| Compound | Space group | Method | States at the Fermi level per eV per atom of its element (Sn 5s) | States at the Fermi level per eV per atom of its element (Sn 5p) | States at the Fermi level per eV per atom of its element (Se 4p) | States at the Fermi level per eV per atom of its element (S 3p) |
|---|---|---|---|---|---|---|
| Sn<sub>3</sub>SeS<sub>3</sub> | Cmcm | r2SCAN+rVV10 | 0.26 | 0.13 | 0.42 | 0.32 |